Gd2Ge2O7 (space group C2/m, no. 12); DFT (r2SCAN); site-averaged Gd spin moment (incl. induced contributions) 7 μ_B
AuPd4S (space group C2/c, no. 15); DFT (r2SCAN); n(Pd 4d) per atom summed over filled states 9.2; barycentre of the filled part of the Pd 4d band referenced to the Fermi energy -2.77 eV; n(Au 5d) per atom summed over filled states 9.8; barycentre of the filled part of the Au 5d band referenced to the Fermi energy -3.85 eV; n(S 3p) per atom summed over filled states 4.2; barycentre of the filled part of the S 3p band referenced to the Fermi energy -6.24 eV
Pd2Mg2Sc (space group C2/m, no. 12); DFT (r2SCAN); ε_2^inter(3 eV) 9.3; ε_2^inter(5 eV) 5.5
orthorhombic AlInN2(110) [wurtzite (10-10)] on an orthorhombic CaCl2(100) substrate; r²SCAN+rVV10 with HSE06 band edges; VBM of AlInN2 relative to CaCl2 1.86 eV; CBM of AlInN2 relative to CaCl2 -2.67 eV
FeCoN2 (space group R3m, no. 160); DFT (r2SCAN); atomic volume 10.2 Å^3/atom
PaLiKS3 (space group Cmcm, no. 63); DFT (r2SCAN); E_hull 0.0 meV atom⁻¹; cohesive energy E_c 4.73 eV atom⁻¹; volumetric mass density 4.11 g cm⁻³; ΔH_f (incl. SOC) -1.781 eV atom⁻¹
Pt4TaHf (space group C2/m, no. 12); DFT (r2SCAN); ρλ product along the least favorable axis 25.2 ×10⁻¹⁶ Ω m²
LaTlO3 (space group Pnma, no. 62); DFT (r2SCAN); optical dielectric constant 5.52; wavenumber of the lowest optical phonon at the Γ point 33 cm^-1; highest Γ-point phonon frequency including LO–TO splitting 552 cm^-1
Hf5C (space group R-3m, no. 166); optPBE-vdW; theoretical electronic band gap 0.00 eV
Ba7B4S13 (space group C2/c); hybrid DFT (HSE06); theoretical direct band gap 3.40 eV; theoretical band gap with SOC 3.39 eV
Co6YP4 (space group P-6m2, no. 187); DFT (r2SCAN); enthalpy of formation -0.69 eV atom⁻¹
K3Yb(PO4)2 (space group C2/m); DFT (r2SCAN); atomic volume 14.8 Å^3/atom
Mg3W2Mo3N10 (space group R3m); hybrid DFT (HSE06); theoretical electronic band gap 0.77 eV
In5Se5Cl (space group P21/m, no. 11); DFT (r2SCAN); r2SCAN band gap before spin-orbit correction 1.08 eV
Cu2BaO2 (space group I41/amd, no. 141), +3% biaxial strain in the (001) plane, other dimensions held; DFT (PBEsol); total energy per atom referenced to zero strain 9.518 meV atom⁻¹
TaGaSrO5 (space group C2/c, no. 15), at 300 K; DFT (r2SCAN); median phonon mean free path for heat conduction 19 nm; κ-weighted median phonon speed 2.8 km/s; κ-weighted median phonon relaxation time 5.8 ps
SnNb3(PO4)6 (space group R3); r²SCAN shifted to the HSE06 gap; index of refraction at 589 nm for light polarized perpendicular to the c-axis 1.67; index of refraction for c-polarized light (589 nm) 1.32
RuTi3 (space group Immm, no. 71); r²SCAN+D3(BJ)+SOC; electronic DOS in a window of about ±0.2 eV centered on the Fermi energy 0.992 states/eV per atom; average Fermi velocity 2.807 10⁵ m/s
Fe4BeMg3P16O48 (space group P2, no. 3); r²SCAN+U; net spin moment 0.00 μ_B/atom
FeAsP (space group Pmn21); DFT (r2SCAN); k²_max (thickness-shear mode) 0.1 %; maximum e_31,f of a clamped film 0.20 C m⁻²; largest energy harvesting figure of merit e_31,f²/ε 0.11 GPa
Fe5Si (space group Cmmm); DFT (r2SCAN); Fe 3d projected DOS at the Fermi level (states/eV per Fe atom) 0.61; Si 3p projected DOS at the Fermi level (states/eV per Si atom) 0.24
NiCo2Ge6 (space group Immm, no. 71); DFT (r2SCAN); theoretical electronic band gap 0.00 eV
Zn7S2Te5 (space group R3m, no. 160); PET-MAD-S 1.6 (machine-learned potential); lowest optical phonon frequency at Γ (imaginary shown as negative) 26.73 cm^-1; κ_l,avg (300 K) 7.631 W m⁻¹ K⁻¹; 300 K lattice thermal conductivity (LTC) transverse to the c axis 8.012 W m⁻¹ K⁻¹; c-axis lattice thermal conductivity at 300 K 6.869 W m⁻¹ K⁻¹; κ_l,avg (300 K, no isotope scattering) 7.828 W m⁻¹ K⁻¹
BaAg2O4 (space group I41/a), electrons; HSE06 + SOC (remark: The electrons are so heavy that they may hop rather than move in bands, which the calculation assumes); Seebeck coefficient at 300 K and a carrier concentration of 1e+18 cm⁻³ -750 μV/K; Seebeck coefficient at 300 K and a carrier concentration of 1e+19 cm⁻³ -552 μV/K; Seebeck coefficient at 300 K and a carrier concentration of 1e+20 cm⁻³ -354 μV/K; Seebeck coefficient at 300 K and a carrier concentration of 1e+21 cm⁻³ -161 μV/K